Simulation summary

r2SCAN run on tetragonal Hf₂RhSi₂ (P4/mbm, #127) finished: formation energy = -1.01 eV/atom
PBE+D3 run on caesium bismuth bromide perovskite finished: formation energy = -1.28 eV/atom
PBE0 run on monoclinic HfO2 (P21/c), F on O's site next to Sc on Hf's site finished: transition level above valence band (+1/0) = 0.60 eV, transition level above valence band (0/-1) = 6.08 eV
r2SCAN+rVV10 with HSE06 band edges run on monoclinic SiSe₂ (silicon(IV) selenide) (P2₁/c, #14), Se-site O (O_Se), Wyckoff 4e, fractional coordinates (0.16, 0.03, 0.2), defect formation energy minimized over allowed chemical potentials finished: formation energy with Fermi level at valence band top (charge 0) = 0.71 eV